Computed values

[DFT (r2SCAN)] Ca2Mn2Ni15 (R-3m): mean Bader charge (Ca) = 1.36 e, mean Bader charge (Mn) = 0.65 e, mean Bader charge (Ni) = -0.27 e
[B1WC] PtFrH (No. 63): theoretical smallest direct gap = 1.434 eV
[DFT (r2SCAN)] AuYTe2 (No. 156), (01-13) face: surface energy = 0.2 J/m²
[r2SCAN+rVV10 with HSE06 band edges] CuYBaSe3 (No. 63), Mg replacing Y, Δμ at the growth limit of lowest defect ΔH_f: formation energy with Fermi level at valence band top (charge 0) = 0.83 eV, formation energy with Fermi level at valence band top (charge -1) = 0.87 eV
[r2SCAN with spin–orbit coupling] ScAuGeS3 (No. 63): valence spin splitting = 0.00 meV, valence spin splitting coefficient α = 0.00 eV Å, conduction spin splitting = 0.00 meV, conduction spin splitting coefficient α = 0.00 eV Å
[r2SCAN+rVV10] AlCoVTi (No. 216), (110) face, t_film = 6.3 Å (remark: doubtful): net moment = 0.8 μB per atom
[r2SCAN+rVV10 with HSE06 band edges] rhombohedral barium titanate (11-20)/Sr2SnS4(010): valence offset (film less substrate) = -1.81 eV, conduction offset (film less substrate) = -1.73 eV
[DFT (r2SCAN)] sellaite (magnesium difluoride): electronic permittivity = 1.95, ionic permittivity = 3.16, refractive index = 1.40, birefringence = 0.012, reflectance below the gap = 0.027, electronic polarisability = 1.87 Å³ per formula unit [observed: electronic permittivity = 1.91 (rutile), refractive index = 1.39 (at 633 nm), size of the birefringence = 0.012 (single crystal, green light, optically positive)]
[DFT (r2SCAN)] Si3Se4 (No. 55), uniaxial strain ε = -0.8% along [010]: lattice constant a = 7.999 Å, lattice constant b = 10.59 Å, lattice constant c = 3.616 Å, density = 4.339 g/cm³, mean distance to the nearest neighbour = 2.469 Å, shortest distance from Si to its first shell of neighbours = 2.454 Å
[r2SCAN+U+rVV10] CrHgCl3 (No. 148): resistivity times mean free path along worst axis = 747 ×10⁻¹⁶ Ω m², spin polarisation of current = 18 %
[r2SCAN with spin–orbit coupling] Ga5P3Se3 (No. 25), hole carriers (remark: The undoped crystal's own electrons and holes change the coefficient by 10 μV/K or more up to 10¹⁸ per cm³ at 900 K, and the second set's often at heavier doping and lower temperature too. Those values hang on the gap, and on giving electrons and holes the same relaxation time. r2SCAN usually makes a gap too narrow. HSE06 gives these bands a gap of 1.58 eV): Seebeck coefficient at 600 K (doping 1e+18 per cm³) = 593 μV/K, Seebeck coefficient at 600 K (doping 1e+19 per cm³) = 395 μV/K, Seebeck coefficient at 600 K (doping 1e+20 per cm³) = 200 μV/K, Seebeck coefficient at 600 K (doping 1e+21 per cm³) = 47 μV/K
[hybrid DFT (HSE06)] Mn2GeAl (No. 123): density of states within about 0.2 eV of the Fermi level = 0.446 states/eV per atom, spin polarisation near the Fermi level = -56.03 %, largest spin moment on one atom = 3.234 μB
[DFT (r2SCAN)] Mg6SeS5 (C2/m): band gap's slope at 300 K = -0.51 meV/K, band gap's zero point shift = -208 meV, band gap's shift at 300 K = -292 meV, band gap's change from 0 to 300 K = -84 meV, mean electronic permittivity = 5.00
[r2SCAN-L] Cs2SiH2F4 (No. 12), (010) face, t_film = 11.8 Å (remark: doubtful: it includes the strain energy of another functional's geometry): surface energy = 0.4 J/m²
[r2SCAN+rVV10] Ca2SrAs2 (No. 164), absolute temperature 600 K: frequency below which heat is carried in 100 nm grains (50%) = 65 cm-1, frequency below which heat is carried in 100 nm grains (90%) = 123 cm-1
[hybrid DFT (HSE06)] Nb2FeSr3O9 (No. 2): sizes of the largest moments within atomic spheres (Fe) = 3.43 μB